## I-42d CuGaSe2(110) on I-42d ZnSiAs2(110)
r2SCAN+rVV10 with HSE06 band edges results
remark: not checked against measurements
valence band discontinuity ΔE$_{v}$ (positive if higher in CuGaSe$_{2}$): -0.26 eV
conduction band discontinuity ΔE$_{c}$ (positive if higher in CuGaSe$_{2}$): -0.59 eV